First-principles data

With DFT (PBEsol), we obtain for NiSrSi in P4/nmm (+0.5% biaxial strain in the (001) plane) a density of electronic states g(E) within roughly 0.2 eV on either side of the Fermi level of 0.615 states/eV per atom, an E(ε) − E(0) of 0.409 meV per atom and a ⟨σ∥⟩ (tension positive) of 0.395 GPa.
Calculations on Lu2CCl2 in R-3m (at 3 GPa) with r2SCAN+D3(BJ) yield a relative volume change of -5.701 %.
With HSE06 hybrid DFT, we obtain for Li2CoSnO4 in C2 a calculated min. direct gap of 3.01 eV and a calculated Eg^SOC of 2.87 eV.
Calculations on CaCs2H4 in I4/mmm with r2SCAN+rVV10 yield a V/N of 22.7 Å³ per atom.